Within DFT (r2SCAN), Y$_{3}$Mg$_{2}$TiS$_{8}$ (R-3m) (evaluated at temperature T = 600 K) is found to have a 50% quantile of the κ$_{L}$-weighted phonon frequency distribution of 44 1/cm and a 90% quantile of the κ$_{L}$-weighted phonon frequency distribution of 112 1/cm.

Within DFT (r2SCAN), VNi$_{5}$Ga$_{4}$ (P4/mmm) is found to have a nearest-neighbour Ni–Ga distance of 2.47 Å and a nearest-neighbour V–Ni distance of 2.55 Å.

Tm$_{3}$Os (Pnma) was studied in r2SCAN+rVV10, where its volume equals 25 Å^3/atom.

A (31-1) slab of crednerite CuMnO$_{2}$ (CuMnO$_{2}$-terminated, with CuMnO$_{2}$ beneath, from the bulk band edges) was studied in r2SCAN+U, where its surface ionization energy equals 4.7 eV.

Al$_{2}$Ge$_{2}$O$_{7}$ (C2/c) was studied in hybrid DFT (HSE06), where its calculated smallest direct gap equals 5.62 eV.

CeNiP (P63/mmc) was studied in DFT (r2SCAN), where its ε$_{2}$^inter(0.5 eV) equals 18, its ε$_{2}$^inter(0.75 eV) equals 18, its ε$_{2}$^inter(1 eV) equals 21, its ε$_{2}$^inter(1.25 eV) equals 27, its ε$_{2}$^inter(1.5 eV) equals 26 and its ε$_{2}$^inter(2 eV) equals 16.

Within DFT (r2SCAN), kappa-Ga2O3 (Pna21) is found to have a maximum e$_{33}$ over all directions of 0.95 C/m², a largest longitudinal piezoelectric charge coefficient of 7.1 pC/N, a largest shear component of the piezoelectric strain tensor of 15.3 pC/N, an unsigned hydrostatic piezo coefficient d$_{h}$ of 1.1 pC/N, a maximum longitudinal g coefficient of 42.5 mV m/N and a maximum thickness-mode electromechanical coupling coefficient k_t² of 2.0 %.

Within DFT (r2SCAN), a (10-11) slab of TaRu$_{7}$ (P-6m2) (terminated by 2 Ru, with 2 Ru and TaRu beneath and, on the other side, terminated by 2 Ru, with TaRu beneath) is found to have a surface energy averaged over both terminations of 3.07 J m-2 and a mean surface stress (f$_{xx}$ + f$_{yy}$)/2 (tension positive) of 3.6 N/m.

cavoite (CaV$_{3}$O$_{7}$) was studied in r2SCAN+U, where its formation energy per atom equals -2.7 eV/atom.

Within DFT (r2SCAN), Pt at infinite dilution in β-V$_{2}$N is found to have a dilute heat of solution of Pt of 2.60 eV, a dissolution energy of platinum at saturation of 3.39 eV and a change in crystal volume on incorporating a single platinum impurity of 4.8 Å3.

K3Sc2MoO6 (C2/m) was studied in r2SCAN+U, where its magnetic moment equals 0.0 Bohr magnetons per atom.

Within DFT (r2SCAN), Ti$_{2}$Ga$_{3}$ (P4/m) is found to have an a of 6.239 Å, a c-axis lattice parameter of 3.978 Å, a D$_{calc}$ of 6.539 g/cc, an average nearest-neighbor distance ⟨d$_{NN}$⟩ of 2.634 Å and a minimum nearest-neighbour distance of 2.621 Å. Experimentally, it has a = 6.284, c = 4.01 Å (Ti2Ga3 type (tP10), X-ray powder diffraction).

Within DFT (r2SCAN), Be$_{2}$SiO$_{4}$ (Pc) is found to have a D$_{calc}$ of 3.00 g/cc, a formation energy ΔE$_{cp}$ relative to the most competing phases of 75 meV/atom and a cohesion energy of 6.31 eV/atom. In experiments on Be2SiO4 (phenakite, R-3), the density is 2.98 g/cm³ (298 K).

Within DFT (r2SCAN), NaAg2F4 (I41/amd) is found to have a Fermi-level density of states of 0.21 per eV per atom.

P-type carriers in LaScO$_{2}$S (P4mm) was studied in r2SCAN with spin–orbit coupling, where its maximum PF/τ at 300 K equals 8.7 ×10¹⁰ W/(m K² s), its maximum PF/τ at 600 K equals 25 ×10¹⁰ W/(m K² s) and its maximum PF/τ at 900 K equals 40 ×10¹⁰ W/(m K² s).

Within DFT (r2SCAN), Y2RhPd3Ga4 (P-4m2) is found to have an average Y Bader charge of 1.81 e, an average Rh Bader charge of -0.87 e, an average Pd Bader charge of -1.12 e and an average Ga Bader charge of 0.15 e.

Within G₀W₀@HSE06, pyrophanite (MnTiO3) (R-3) (start: HSE06) is found to have a HSE06+G0W0 band gap of 4.19 eV, a minimum direct quasiparticle gap within a single spin channel (G_0W_0, HSE06 starting point) of 4.25 eV, a spin splitting of the conduction band edge (HSE06+G0W0) of 0.00 eV and a valence band edge spin splitting (HSE06+G0W0) of 0.00 eV.

Y3SnN (Cmcm) was studied in DFT (r2SCAN), where its nearest-neighbour Y–N distance equals 2.44 Å and its nearest-neighbour Y–Sn distance equals 3.19 Å.

Within r2SCAN+rVV10, amorphous Si$_{0.39}$Zr$_{0.31}$Ta$_{0.3}$O$_{2.15}$ (remark: a learned potential made the glass; this method failed its lab check; its conductivities tend to be low) is found to have a vibrational thermal conductivity at 100 K in the Allen–Feldman model of 0.367 W/m-K, a vibrational thermal conductivity at 150 K in the Allen–Feldman model of 0.495 W/m-K, a vibrational thermal conductivity at 200 K in the Allen–Feldman model of 0.583 W/m-K, a vibrational thermal conductivity at 250 K in the Allen–Feldman model of 0.648 W/m-K, a vibrational thermal conductivity at 400 K in the Allen–Feldman model of 0.763 W/m-K and a vibrational thermal conductivity at 500 K in the Allen–Feldman model of 0.803 W/m-K.

Ba$_{2}$BiSbO$_{6}$ (Pn-3) was studied in DFT (r2SCAN), where its formation energy per atom equals -2.2 eV/atom.

An interstitial P atom in HfO$_{2}$ (Pca2$_{1}$) was studied in r2SCAN with HSE06 band edges, where its (-1/-3) thermodynamic transition level above the valence band edge equals 4.21 eV and its (-1/-3) thermodynamic transition level below the conduction band edge equals 1.88 eV.

KPaS3 (R-3) was studied in hybrid DFT (HSE06), where its calculated E$_{g}$ equals 2.9 eV.

Within DFT (r2SCAN), Nb3Ru3Ir2 (Pmmm) is found to have a nearest-neighbour Nb–Ru distance of 2.63 Å and a nearest-neighbour Nb–Ir distance of 2.74 Å.

Holes in Ag2CdSnS4 (I-42m) was studied in r2SCAN with spin–orbit coupling (remark: The undoped crystal's own electrons and holes change the coefficient by 10 μV/K or more up to 10¹⁸ per cm³ at 600 K and up to 10¹⁹ at 900 K, and the second set's often at heavier doping and lower temperature too. Those values, of which some even have their sign reversed, hang on the gap, and on giving electrons and holes the same relaxation time. r2SCAN usually makes a gap too narrow. HSE06 gives these bands a gap of 1.31 eV), where its S (300 K, doping 1e+18 cm⁻³) equals 552 μV K⁻¹, its S (300 K, doping 1e+19 cm⁻³) equals 357 μV K⁻¹, its S (300 K, doping 1e+20 cm⁻³) equals 182 μV K⁻¹ and its S (300 K, doping 1e+21 cm⁻³) equals 74 μV K⁻¹.

FeO (C2/m) was studied in r2SCAN+U, where its elastic modulus c$_{44}$ equals 81.9 GPa, its elastic modulus c$_{55}$ equals 60.2 GPa, its elastic modulus c$_{66}$ equals 46.8 GPa, its elastic modulus c$_{15}$ equals 62.7 GPa, its elastic modulus c$_{25}$ equals 25.3 GPa and its elastic modulus c$_{35}$ equals 40.9 GPa.

ordered InTe$_{0.5}$S$_{0.5}$ (Pmn2$_{1}$) was studied in DFT (LDA), where its hole effective mass m$_{h}$* harmonically averaged over directions equals 0.413 m₀, its shear modulus (VRH average) equals 18.65 GPa, its isotropic Young's modulus in the Voigt–Reuss–Hill (VRH) scheme equals 46.92 GPa, its highest phonon frequency at q = 0 for the cell used in the calculation equals 289.2 1/cm, its polycrystalline Poisson's ratio ν (Hill average) equals 0.258 and its longitudinal acoustic velocity (polycrystalline average) equals 3.078 km s⁻¹.

Within r2SCAN+U and HSE06, Co3Fe(PO4)4 (Pm) is found to have a wavenumber of the most intense infrared band of 1001 1/cm, an I$_{IR}$ of the strongest band of 3983 km/mol, an IR intensity summed over all modes of 29581 km/mol and a highest polar LO phonon frequency of 1233 1/cm.

Sc$_{3}$Ag$_{2}$Ga (P4/mmm) was studied in DFT (r2SCAN), where its real part of the dielectric function at 633 nm equals -3.7 and its imaginary part of the dielectric function at 633 nm equals 13.

Within DFT (r2SCAN), MgRh$_{2}$Ga$_{2}$ (P4/mbm) is found to have a Rh 4d PDOS at E$_{F}$ (states/eV/Rh atom) of 0.32, a Ga 4s PDOS at E$_{F}$ (states/eV/Ga atom) of 0.020 and a Ga 4p PDOS at E$_{F}$ (states/eV/Ga atom) of 0.22.

Within DFT (r2SCAN), Ag3Au7Sn2 (P2/m) is found to have a DOS at the Fermi level (SOC included) of 0.35 per eV per atom.

Within DFT-PBEsol, Zr$_{6}$ReBi$_{2}$ (P-62m) is found to have a D$_{calc}$ of 9.62 g/cc, a formation energy ΔE$_{cp}$ relative to the most competing phases of -1 meV/atom and a DOS(E$_{F}$) of 1.11 per eV per atom.

MgHfTi (Cmcm) was studied in DFT (r2SCAN), where its unscreened plasma energy of the conduction electrons equals 2.77 eV, its lowest of the three principal unscreened plasma energies equals 2.55 eV, its ħω of the lowest plasmon equals 14.19 eV, its plasmonic FOM (−Re ε/Im ε) at 633 nm equals 0.14, its solar absorptance at zero transmittance equals 39 % and its visible light transmittance of a 10 nm film equals 17 %.